First-principles data

AlZn3La (I4mm, no. 107)
functional: PET-OMat-S (machine-learned potential)
minimum optical phonon frequency ω_min at the Γ point (imaginary modes negative): 59.98 cm⁻¹

CuPt2Ni (Pmmm, no. 47)
functional: SevenNet-0 (machine-learned potential)
minimum optical phonon frequency ω_min at the Γ point (imaginary modes negative): 62.43 cm⁻¹

ScRh2PtB (P4/mmm)
functional: GGA-PBEsol
minimum optical phonon frequency ω_min at the Γ point (imaginary modes negative): 88.74 cm⁻¹

Sc2Se3 (scandium(III) selenide) (Immm, no. 71)
functional: r²SCAN
minimum optical phonon frequency ω_min at the Γ point (imaginary modes negative): 77.38 cm⁻¹

GePb3C3Sn (R3m, no. 160)
functional: HSE
minimum optical phonon frequency ω_min at the Γ point (imaginary modes negative): 28.99 cm⁻¹

PbTiO3 (Pm-3m), on the lattice of PbWO3
functional: r²SCAN
minimum optical phonon frequency ω_min at the Γ point (imaginary modes negative): -239.2 cm⁻¹

SnNi (P63/mmc, no. 194), -1.5% uniaxial strain along [0001]
functional: GGA-PBEsol
minimum optical phonon frequency ω_min at the Γ point (imaginary modes negative): 139.5 cm⁻¹

W3Te4 (P63/m), -3% uniaxial strain along [1-100]
functional: GGA-PBEsol
minimum optical phonon frequency ω_min at the Γ point (imaginary modes negative): 51.15 cm⁻¹

BSe (boron monoselenide) (P-3m1, no. 164)
functional: rev-vdW-DF2
minimum optical phonon frequency ω_min at the Γ point (imaginary modes negative): 125.8 cm⁻¹
average lattice thermal conductivity at room temperature: 68.31 W/m-K
lattice thermal conductivity perpendicular to the c axis at room temperature: 101.2 W/m-K
average κ_L at room temperature (isotopically pure): 133.7 W/m-K

AsCl2Br (P1, no. 1), at 6 GPa
functional: rVV10
minimum optical phonon frequency ω_min at the Γ point (imaginary modes negative): 72.01 cm⁻¹

Mg2SiTe4 (I-42m, no. 121)
functional: GGA-PBEsol
minimum optical phonon frequency ω_min at the Γ point (imaginary modes negative): 42.70 cm⁻¹
relative permittivity ε_r (electronic contribution, averaged over directions): 6.780
average lattice thermal conductivity at room temperature: 1.672 W/m-K
lattice thermal conductivity perpendicular to the c axis at room temperature: 1.518 W/m-K
κ_ph ∥ c at room temperature: 1.978 W/m-K
average κ_L at room temperature (isotopically pure): 1.693 W/m-K

Zn4Cd2MgO7 (Cm, no. 8), +1% biaxial strain in the (001) plane, other dimensions held
functional: GGA-PBEsol
minimum optical phonon frequency ω_min at the Γ point (imaginary modes negative): 35.18 cm⁻¹

Ca2PF (Pmmn, no. 59), +2% biaxial strain in the (001) plane
functional: PBEsol+D3
minimum optical phonon frequency ω_min at the Γ point (imaginary modes negative): 96.27 cm⁻¹

BiAsSe3 (R3m, no. 160), at 2 GPa
functional: MACE-MPA-0+D3(BJ) (machine-learned potential)
minimum optical phonon frequency ω_min at the Γ point (imaginary modes negative): 59.76 cm⁻¹

AgRhMg4 (P4/mmm, no. 123)
functional: N12
minimum optical phonon frequency ω_min at the Γ point (imaginary modes negative): 77.67 cm⁻¹

BeMg3STe3 (R3m)
functional: GGA-PBEsol
minimum optical phonon frequency ω_min at the Γ point (imaginary modes negative): 56.61 cm⁻¹
relative permittivity ε_r (electronic contribution, averaged over directions): 5.911
zero-frequency electronic refractive index (directional average): 2.431